formula & symmetry & method & result \\
\hline
tetragonal Mn3ZnO4 & #121 & r2SCAN & magnetisation with spins free to turn 0.00 T; lead of the lowest order, collinear or not, over parallel spins 218 meV per magnetic atom \\
trigonal MnCuNaSe2 & #156 & r2SCAN & magnetisation with spins free to turn 0.00 T; net moment per magnetic atom with spins free to turn 0.00 μB \\